CuGeSiBAs4 (I-4) was studied in HSE06, where its volume equals 19.1 A^3/atom.
Within r²SCAN and r²SCAN+rVV10, Mg2Cd3TeS4 (I-4m2) (remark: signs depend on the cell's orientation) is found to have an ionic Pockels tensor component r13^ion of 0.51 pm/V and an ionic Pockels tensor component r51^ion of 0.23 pm/V.
CaGa2Te4 (I422) was studied in r²SCAN+rVV10 shifted to the HSE06 gap, where its theoretical absorption threshold measured from the band-gap energy equals 1.32 eV, its direct optical absorption onset E_onset at 10 μm⁻¹ equals 2.40 eV, its direct absorption coefficient at 589 nm equals 1.3 per μm and its η_max of an ideal 0.5 μm thick solar cell (direct transitions only) equals 6.4 %.
Au6Zn2Al (C2/m) was studied in r²SCAN, where its C11 equals 158 GPa, its C12 equals 97.2 GPa, its C13 equals 103 GPa, its C22 equals 170 GPa, its C23 equals 133 GPa and its C33 equals 166 GPa.
scheelite-type hafnium germanate was studied in r²SCAN, where its mean atoms-in-molecules (AIM) basin volume for Hf equals 9.5 Å3, its mean atoms-in-molecules (AIM) basin volume for Ge equals 6.8 Å3 and its mean atoms-in-molecules (AIM) basin volume for O equals 11.4 Å3.
Within r²SCAN, NaCa2IO6 (P2_1/c) is found to have a m_e*[010] of 0.67 m_0, a m_e* at 17° from a of 0.81 m_0 and an electron effective mass at 17° from c* of 0.82 m_0.
MgHfRh4Zn2 (P4/mmm) was studied in r²SCAN, where its density of electronic states g(E) within roughly 0.2 eV on either side of the Fermi level equals 0.326 states/eV per atom.
Within HSE06 with spin–orbit coupling, holes in Ga4AlSb5 (R3m) is found to have a peak relaxation-time-normalized power factor at 300 K of 4.4 ×10¹⁰ W/(m K² s) and a peak relaxation-time-normalized power factor at 600 K of 11 ×10¹⁰ W/(m K² s).
Pd5SnBi (P4/mmm) was studied in r²SCAN, where its interband ε_2 at 3 eV equals 9.7 and its interband ε_2 at 5 eV equals 6.4.
Within r²SCAN, Sr2Ru2O7 (Fd-3m) (remark: metallic, and in good metals electrons carry most of the heat) is found to have a B/G of 1.87, a longitudinal sound velocity of 6.98 km s⁻¹, a shear-wave speed c_s of 3.90 km s⁻¹, an average acoustic velocity of 4.34 km s⁻¹, a Debye temperature θ_D of 551 K and a minimal lattice thermal conductivity (k_min) of 1.5 W m-1 K-1.
Within r²SCAN, KBaScF6 (P-31c) is found to have a theoretical E_gap of 7.43 eV.
La8SbAs3Te4 (R-3m) was studied in r²SCAN+rVV10, where its width of the energy range where the principal components of Re ε differ in sign equals 0.00 eV and its interband ε_2 averaged over 800–2500 nm equals 4.1.
I4/mmm NbGa3(101) on P21/m MoTe2(001) was studied in r²SCAN+rVV10, where its W_sep equals 1.02 J/m2, its shortest nearest-neighbour distance across the interface equals 2.67 Å and its V_CPD equals -0.20 eV.
MgZr2In2 (P4/mbm) was studied in r²SCAN, where its intensity reflection coefficient at 450 nm equals 48 %, its intensity reflection coefficient at 550 nm equals 45 %, its intensity reflection coefficient at 633 nm equals 52 % and its intensity reflection coefficient at 650 nm equals 53 %.
Within r²SCAN, Ti2CoPd9 (P4/mmm) is found to have a plasma energy ħω_p of 2.47 eV, an rms Fermi velocity ⟨v_F²⟩^(1/2) of 2.31 ×10⁵ m/s, a resistivity–mean free path product (ρλ) of 21.6 ×10⁻¹⁶ Ω m², a minimum plasma energy ħω_p of 1.85 eV, a largest intraband plasma frequency of 2.73 eV and a best-axis ρλ of 17.7 ×10⁻¹⁶ Ω m².
AgAu2Sn8 (C2/m) was studied in r²SCAN, where its electric field gradient V_zz at Ag equals -4.63 ×10²¹ V/m² and its Ag-site field-gradient asymmetry parameter equals 0.37.